Simulation summary

In2Ge2O7 [P2_1/c] / r2SCAN / conventional cell volume (Z = 2): 282.4 Å³ / volume per atom: 12.84 Å³
B2 PdCu / r2SCAN / conventional cell volume: 26.56 Å³ / number of formula units Z: 1
In2PAs [P3m1] / PBE / conventional cell volume: 224.3 Å³ / number of formula units Z: 2 / volume per atom: 28.03 Å³
LiCu3TiSe4 [P-43m] / r2SCAN / conventional cell volume: 185.9 Å³ / number of formula units Z: 1
ScZrNi2 [P4/mmm] / HSE06 / conventional cell volume (4 atoms): 64.93 Å³
MgHgZn2Te3Se [P1] / PBEsol / conventional cell volume: 233.2 Å³ / number of atoms in the cell: 8
Ge(SO4)(SeO3) [P-3] / r2SCAN+rVV10 / conventional cell volume (Z = 2): 245.2 Å³
Al2(SeO3)3 [P6_3/m] / r2SCAN / conventional cell volume: 370.2 Å³ / number of atoms in the cell: 28
CdHg3Zn4S8 [P3m1] / PBEsol / conventional cell volume: 353.0 Å³ / number of formula units Z: 1 / volume per atom: 22.06 Å³
C4H4AgN3O2 [Pca21] / r2SCAN+rVV10 / conventional cell volume (56 atoms): 563.4 Å³
HfTiZr2O8 [P-1] / PBEsol / conventional cell volume (12 atoms): 144.2 Å³ / volume per atom: 12.02 Å³
Na2Mg2Si2O7 [P-31m] / r2SCAN / conventional cell volume: 138.3 Å³ / number of formula units Z: 1
NaTl2CrCl6 [P-3m1] / r2SCAN / conventional cell volume: 282.8 Å³ / number of atoms in the cell: 10
ZrFe6Ge6 [P6/mmm] / r2SCAN / conventional cell volume: 180.7 Å³ / number of atoms in the cell: 13 / volume per atom: 13.90 Å³
Rb2NaTlP2 [Ibam] / r2SCAN+rVV10 / conventional cell volume: 704.6 Å³ / number of formula units Z: 4
Na2CsNbO4 [I-42m] / GAM / conventional cell volume: 302.1 Å³ / number of atoms in the cell: 16
Sc2HfNbGe2 [P-4m2] / HSE06 / conventional cell volume: 118.7 Å³ / number of atoms in the cell: 6 / volume per atom: 19.79 Å³
PtPdGeSi [P2_1/m] / PBEsol / conventional cell volume: 123.2 Å³ / number of atoms in the cell: 8 / volume per atom: 15.40 Å³
W3Ag [P2/m] / EAM (force field) / conventional cell volume (4 atoms): 66.93 Å³
TiZrSn2Sb2 [P4mm] / HSE06 / conventional cell volume: 135.3 Å³ / number of formula units Z: 1
Sr8Ir4CoCu3 [R3m] / SevenNet-0 (machine-learned potential) / conventional cell volume (hexagonal axes, Z = 3): 1608 Å³
MgAl2SiN4 [Pmn2_1] / r2SCAN / conventional cell volume: 167.7 Å³ / number of formula units Z: 2 / volume per atom: 10.48 Å³
NbPdAl [P6_3/mmc] / rSCAN / conventional cell volume (6 atoms): 94.31 Å³
Nb4ReMo [P2/m] / MACE-MPA-0 (machine-learned potential) / conventional cell volume: 102.4 Å³ / number of atoms in the cell: 6
C2Cl4N3P [Cmcm] / r2SCAN+D3(BJ) / conventional cell volume: 773.8 Å³ / number of atoms in the cell: 40
CaMg3Si4O12 [C2] / r2SCAN / conventional cell volume: 433.2 Å³ / number of atoms in the cell: 40
Mg2Ga2PN [Imma] / r2SCAN / conventional cell volume (24 atoms): 394.6 Å³
Y2CuSn [Amm2] / r2SCAN / conventional cell volume: 200.8 Å³ / number of formula units Z: 2
CrFeRuAl [Imm2] / r2SCAN / conventional cell volume (8 atoms): 102.4 Å³
Ag2In [Pmmn] / mBEEF / conventional cell volume: 114.8 Å³ / number of atoms in the cell: 6
GaSe [I4/mmm] / r2SCAN / conventional cell volume: 163.6 Å³ / number of formula units Z: 4
HfWCN [R3m] / MACE-MPA-0 (machine-learned potential) / conventional cell volume (hexagonal axes, Z = 3): 132.6 Å³ / volume per atom: 11.05 Å³